Calculated properties

Calculations on Sr2Zn2SiGe [P-6m2] with DFT (PBEsol) yield a unit cell volume of 141.0 Å³, a number of formula units Z of 1 and a volume per atom of 23.50 Å³.
Calculations on Sr3Sn5 [Cmcm] with r2SCAN meta-GGA yield a cell volume V of 1017 Å³ and a number of atoms in the cell of 32.